Calculations on hole-type charge carriers in Ag3InGa2Se6 (I-4) with HSE06 + spin-orbit coupling yield a thermoelectric power at 900 K and a carrier density of 1e+18 cm⁻³ of 651 uV/K, a thermoelectric power at 900 K and a carrier density of 1e+19 cm⁻³ of 456 uV/K, a thermoelectric power at 900 K and a carrier density of 1e+20 cm⁻³ of 267 uV/K and a thermoelectric power at 900 K and a carrier density of 1e+21 cm⁻³ of 114 uV/K.
Calculations on n-type carriers in HfZr2Pt4Sb4 (I-42m) with r²SCAN + spin-orbit coupling (remark: The undoped crystal's own electrons and holes change the coefficient by 10 μV/K or more up to 10¹⁸ per cm³ at 900 K, and the second set's often at heavier doping and lower temperature too. Those values hang on the gap, and on giving electrons and holes the same relaxation time. HSE06 gives these bands a gap of 1.15 eV) yield a thermoelectric power at 900 K and a carrier density of 1e+18 cm⁻³ of -522 uV/K, a thermoelectric power at 900 K and a carrier density of 1e+19 cm⁻³ of -413 uV/K, a thermoelectric power at 900 K and a carrier density of 1e+20 cm⁻³ of -244 uV/K and a thermoelectric power at 900 K and a carrier density of 1e+21 cm⁻³ of -132 uV/K.
Calculations on n-type carriers in Nb2SbO7F (Cmmm) with r²SCAN + spin-orbit coupling yield a thermoelectric power at 900 K and a carrier density of 1e+18 cm⁻³ of -646 uV/K, a thermoelectric power at 900 K and a carrier density of 1e+19 cm⁻³ of -451 uV/K, a thermoelectric power at 900 K and a carrier density of 1e+20 cm⁻³ of -278 uV/K and a thermoelectric power at 900 K and a carrier density of 1e+21 cm⁻³ of -138 uV/K.
With HSE06 + spin-orbit coupling, we obtain for n-type carriers in Sr2NI (R-3m) a thermoelectric power at 900 K and a carrier density of 1e+18 cm⁻³ of -667 uV/K, a thermoelectric power at 900 K and a carrier density of 1e+19 cm⁻³ of -469 uV/K, a thermoelectric power at 900 K and a carrier density of 1e+20 cm⁻³ of -275 uV/K and a thermoelectric power at 900 K and a carrier density of 1e+21 cm⁻³ of -107 uV/K.
Calculations on holes in Cu2BeSnTe4 (I-4) with HSE06 + spin-orbit coupling yield a thermoelectric power at 900 K and a carrier density of 1e+18 cm⁻³ of 93 uV/K, a thermoelectric power at 900 K and a carrier density of 1e+19 cm⁻³ of 364 uV/K, a thermoelectric power at 900 K and a carrier density of 1e+20 cm⁻³ of 214 uV/K and a thermoelectric power at 900 K and a carrier density of 1e+21 cm⁻³ of 86 uV/K.
Calculations on holes in ZrS2 (R-3m) with HSE06 + spin-orbit coupling yield a thermoelectric power at 900 K and a carrier density of 1e+18 cm⁻³ of 721 uV/K, a thermoelectric power at 900 K and a carrier density of 1e+19 cm⁻³ of 524 uV/K, a thermoelectric power at 900 K and a carrier density of 1e+20 cm⁻³ of 326 uV/K and a thermoelectric power at 900 K and a carrier density of 1e+21 cm⁻³ of 144 uV/K.
Calculations on hole-type charge carriers in Mg4TeSe2S (P-4m2) with r²SCAN + spin-orbit coupling yield a thermoelectric power at 900 K and a carrier density of 1e+18 cm⁻³ of 741 uV/K, a thermoelectric power at 900 K and a carrier density of 1e+19 cm⁻³ of 543 uV/K, a thermoelectric power at 900 K and a carrier density of 1e+20 cm⁻³ of 344 uV/K and a thermoelectric power at 900 K and a carrier density of 1e+21 cm⁻³ of 141 uV/K.
Calculations on n-type carriers in Mg14CdZnO16 (Pmmm) with HSE06 + spin-orbit coupling yield a thermoelectric power at 900 K and a carrier density of 1e+18 cm⁻³ of -502 uV/K, a thermoelectric power at 900 K and a carrier density of 1e+19 cm⁻³ of -306 uV/K and a thermoelectric power at 900 K and a carrier density of 1e+20 cm⁻³ of -131 uV/K.